Computed values

Task: estimate the HSE06 result for SnPaLiS4 (#74).
Answer: theoretical VBM–CBM gap 1.41 eV

Q: What does r2SCAN give for RuMoNb4 (#123)?
A: The Ru quadrupolar coupling magnitude is 58.8 MHz and the highest nuclear quadrupole resonance frequency of ruthenium is 17.6 MHz.

Q: What does r²SCAN+rVV10 give for SnRb2TeS5 (#36)?
A: The Te–S nearest-neighbor distance is 2.30 Å, the Sn–S nearest-neighbor distance is 2.31 Å and the Rb–S nearest-neighbor distance is 3.25 Å.

Task: estimate the HSE06 with spin–orbit coupling result for mobile electrons in magnesium metagermanate (#11).
Answer: maximum S²σ/τ at 300 K 2.6 ×10¹⁰ W/(m K² s), maximum S²σ/τ at 600 K 7.3 ×10¹⁰ W/(m K² s) and maximum S²σ/τ at 900 K 13 ×10¹⁰ W/(m K² s)